Calculated properties

Compound	Method	Remark	Insulator density [g/cm³]	Insulator's optical permittivity
a-Al<sub>0.6</sub>Si<sub>0.4</sub>O<sub>1.7</sub> on an InAs substrate	DFT-r2SCAN	a learned potential made the glass; this method failed its lab check	2.423	2.313
a-Ga<sub>2</sub>Ti<sub>2</sub>O<sub>7</sub> on a GaN substrate	DFT-r2SCAN	a learned potential made the glass	3.992	3.950
amorphous Be0.5Si0.5O1.09N0.27 on monolayer MoS2	DFT-r2SCAN	a learned potential made the glass; this method failed its lab check	2.366	2.595
a-Mg<sub>0.5</sub>Ta<sub>0.5</sub>O<sub>1.27</sub>N<sub>0.32</sub> on a 4H-SiC substrate	DFT-r2SCAN	a learned potential made the glass	6.313	4.063